Calculated properties

- V5Cr [Cmmm]: DFT (r2SCAN) imaginary part of the dielectric constant due to interband transitions at 0.5 eV 77, imaginary part of the dielectric constant due to interband transitions at 0.75 eV 37, imaginary part of the dielectric constant due to interband transitions at 1 eV 21, imaginary part of the dielectric constant due to interband transitions at 1.25 eV 19, imaginary part of the dielectric constant due to interband transitions at 1.5 eV 21, imaginary part of the dielectric constant due to interband transitions at 2 eV 24
- film of LuPO$_{4}$(110) [I4$_{1}$/amd] on SiSe$_{2}$(100) [Ibam]: r2SCAN+rVV10 work of interfacial separation 0.22 J/m2, shortest interatomic distance across the interface 2.83 Å, interface dipole barrier 0.75 eV
- LaCH [C2/m]: DFT (r2SCAN) imaginary part of the dielectric constant due to interband transitions at 0.5 eV 27, imaginary part of the dielectric constant due to interband transitions at 0.75 eV 25, imaginary part of the dielectric constant due to interband transitions at 1 eV 19, imaginary part of the dielectric constant due to interband transitions at 1.25 eV 13, imaginary part of the dielectric constant due to interband transitions at 1.5 eV 8.3, imaginary part of the dielectric constant due to interband transitions at 2 eV 5.5
- LiP [P2$_{1}$/c]: DFT (r2SCAN) energy above the convex hull 0.0 meV/atom, cohesion energy 3.09 eV atom⁻¹, crystal density 2.01 g/cm³ [experiment: density = 2.022 g/cm³ (LiAs type, single crystal, X-ray density, X-ray diffraction)]
- I4/mmm In(101) on Cmcm ScGe(010), fit 3: r2SCAN+rVV10 work of interfacial separation 1.37 J/m2, shortest interatomic distance across the interface 2.91 Å, ΔΦ (film relative to the substrate) 1.18 eV
- C$_{16}$H$_{15}$F$_{3}$N$_{2}$S [P$\bar{1}$]: r2SCAN+rVV10 formation enthalpy -0.24 eV atom⁻¹
- Rb$_{3}$Ce$_{2}$ThTe$_{6}$ [C2/m]: r2SCAN+rVV10 formation enthalpy -1.57 eV atom⁻¹
- Ba$_{2}$ZrTiS$_{6}$ [R$\bar{3}$m]: DFT (r2SCAN) occupation n_5p per Ba atom 6.0, occupied Ba 5p band center relative to the valence band maximum -12.95 eV, occupation n_4d per Zr atom 2.8, occupation n_3d per Ti atom 2.6, occupation n_3p per S atom 4.9, occupied S 3p band center relative to the valence band maximum -2.44 eV
- Mg$_{3}$TeO$_{6}$ [R$\bar{3}$]: DFT (r2SCAN) volume per atom 11.0 Å3/atom
- TiPtSe$_{4}$ [P2/m], at 1.5 GPa: r2SCAN+D3(BJ) unit-cell parameter a 5.740 Å, lattice constant b 3.629 Å, c lattice constant 6.068 Å, crystal density 7.343 g/cm³, average nearest-neighbor distance 2.524 Å, ⟨d$_{NN}$⟩ (Se site, 3-fold coordination) 2.535 Å
- Li$_{2}$PbGeO$_{4}$ [I$\bar{4}$2m]: DFT (r2SCAN) bulk modulus K 91 GPa
- BaCu2Sb2 [P4/nmm], (100) surface, 6.9 Å film: DFT (LDA) (remark: doubtful: it includes the strain energy of another functional's geometry) surface energy σ 0.79 J/m2
- BaIrRhO$_{6}$ [P312], -1% uniaxial strain along [0001]: DFT (r2SCAN) lowest q = 0 optical phonon frequency ν$_{opt}$ (minus sign if imaginary) 87.75 cm-1
- NaP$_{3}$ [R$\bar{3}$m]: DFT (PBEsol) crystal density 1.581 g/cm³, average nearest-neighbor distance 2.234 Å, unit-cell parameter a 5.015 Å, c lattice constant 16.77 Å, average P-site bond length (first coordination sphere) 1.976 Å
- Ge7SbO15F [P1], (1-11) surface: DFT (r2SCAN) surface energy σ 0.62 J/m2
- CaZn4 [I4/mmm]: DFT (r2SCAN) ħω_p,a 7.5 eV, ħω_p,c 7.0 eV
- Mg$_{2}$Ti$_{9}$N$_{10}$ [P$\bar{3}$m1]: DFT (r2SCAN) formation enthalpy -1.77 eV atom⁻¹
- film of Mo$_{5}$Si$_{3}$(100) [I4/mcm] on PtS(101) [P4$_{2}$/mmc]: r2SCAN+rVV10 shortest interatomic distance across the interface 2.32 Å, interface dipole barrier -0.91 eV
- SrAgGa3 [I-4m2]: DFT (r2SCAN) real part of the dielectric constant at a wavelength of 633 nm 8.0, Im(ε) at 633 nm 22
- 2D heterostructure InOCl/Cu$_{2}$WS$_{4}$: r2SCAN+rVV10 binding energy E$_{b}$ 8.91 meV/Å^2, interface spacing 3.29 Å, interfacial dipole step ΔV -0.0216 eV
- HfNb2Cr8Al [R3m]: DFT (r2SCAN) (remark: metallic, and in good metals electrons carry most of the heat) bulk modulus divided by modulus of rigidity 2.66, v$_{l}$ 6.36 km s⁻¹, shear-wave speed c$_{s}$ 3.18 km s⁻¹, average sound speed v$_{avg}$ 3.57 km s⁻¹, θ$_{Debye}$ 444 K, minimal lattice thermal conductivity (k$_{min}$) 1.2 W/m-K
- Bi2RuO6 [C2/m]: DFT (r2SCAN) average electron effective mass 3.00 m₀
- amorphous Sn39Al31Ga30 oxide: DFT (r2SCAN) (remark: a learned potential made the glass) total dielectric constant (electronic + ionic) 11.256
- MgCd$_{2}$MnTe$_{4}$ [Pmm2]: hybrid DFT (HSE06) calculated E$_{g}$ 2.36 eV
- C$_{2}$H$_{10}$N$_{2}$O$_{12}$S$_{4}$Zn$_{3}$ [C2/c]: r2SCAN+rVV10 hole effective mass m$_{h}$* at 19° from the (100) normal 2.9 m₀, effective hole mass parallel to b 25 m₀, hole band mass in a direction inclined at 19° to [001] 48 m₀
- Nb$_{4}$GeC$_{2}$As [P$\bar{6}$m2]: DFT (r2SCAN) reflectivity at 450 nm 49 %, reflectivity at 550 nm 52 %, reflectivity at 633 nm 53 %, reflectivity at 650 nm 55 %
- amorphous C-N-H-Si (25 at.% N, 23 at.% H and 23 at.% Si, balance C, 2.001 g/cm3): r2SCAN+rVV10 (remark: a learned potential made the glass) vibrational specific heat (harmonic, T = 100 K) 0.238 J g⁻¹ K⁻¹, vibrational specific heat (harmonic, T = 150 K) 0.415 J g⁻¹ K⁻¹, vibrational specific heat (harmonic, T = 200 K) 0.581 J g⁻¹ K⁻¹, vibrational specific heat (harmonic, T = 250 K) 0.731 J g⁻¹ K⁻¹, vibrational specific heat (harmonic, T = 300 K) 0.862 J g⁻¹ K⁻¹, vibrational specific heat (harmonic, T = 400 K) 1.07 J g⁻¹ K⁻¹
- Ba2Ni2In [R-3m], at 2 GPa: DFT (PBEsol) lowest q = 0 optical phonon frequency ν$_{opt}$ (minus sign if imaginary) 32.46 cm-1
- Mg$_{2}$LaZn$_{2}$ [Fmmm]: DFT (PBEsol) volume per atom 22.3 Å3/atom
- LaAg3In2 [Cmmm]: DFT (r2SCAN) volume per atom 22.7 Å3/atom
- C$_{10}$H$_{18}$N$_{4}$O$_{2}$ [P2$_{1}$2$_{1}$2]: hybrid DFT (HSE06) calculated minimum direct energy gap 5.85 eV, calculated E$_{g}$^SOC 5.80 eV
- Zn$_{2}$GeS$_{4}$ [I$\bar{4}$2m]: HSEsol (remark: without LO-TO splitting) highest Γ-point phonon frequency 410 cm-1